Calculated properties

According to r²SCAN+rVV10, technetium tribromide (TcBr3) in No. 59 has a C44 of 10.1 GPa, a C55 of 3.9 GPa and a C66 of 4.3 GPa.